SrGe₂P₂ in #166, +1.5% strain along [0001], no Poisson relaxation by r2SCAN+rVV10 => ⟨dNN⟩ 2.623 Å, minimum first-shell distance around Ge 2.518 Å, longest Ge bond length in the first coordination shell 2.518 Å